We ran BLYP on cubic Ba₃GeO₅ in P4̄3m and found that its calculated energy band gap is 2.41 eV.
When hexagonal ordered GaSe₀.₅S₀.₅ in P6̄m2 is calculated with r2SCAN+D3(BJ), the heat of formation is -0.74 eV/atom.